formula, symmetry, functional, result
C16H20Cl2FeMnN6O2, "P-1, triclinic", r²SCAN+rVV10, conventional cell volume 461.8 Å³; number of formula units Z 1; volume per atom 9.620 Å³
ordered GaAs0.4Sb0.6, "I-4m2, tetragonal", PET-OMAD-S (machine-learned potential), conventional cell volume (20 atoms) 521.9 Å³; volume per atom 26.09 Å³
Cl2N2S3, "P21, monoclinic", r²SCAN+D3(BJ), conventional cell volume (14 atoms) 296.3 Å³
Cu2MoO4, Fddd, r²SCAN, conventional cell volume (56 atoms) 821.5 Å³; volume per atom 14.67 Å³
AlCl2F2Rb, "P4/mmm, tetragonal", HSE03, conventional cell volume (Z = 1) 115.7 Å³
K2S5Sn2, "C2/c, monoclinic", PBEsol, conventional cell volume 943.6 Å³; number of formula units Z 4
Hf2IrSi2, "Immm, orthorhombic", r²SCAN, conventional cell volume 162.3 Å³; number of formula units Z 2
Ba2YZrO6, C2/m, r²SCAN, conventional cell volume 317.9 Å³; number of atoms in the cell 20; volume per atom 15.90 Å³
KLiFeO2, Cccm, PBE+U, conventional cell volume 553.2 Å³; number of formula units Z 8
AuTlSe2, I-4m2, PET-MAD-S 1.6 (machine-learned potential), conventional cell volume (8 atoms) 204.5 Å³
Au7Zn2Al, P3m1, r²SCAN, conventional cell volume (10 atoms) 178.0 Å³
CuS, "F-43m, cubic", PET-MAD-S 1.6 (machine-learned potential), conventional cell volume (8 atoms) 137.8 Å³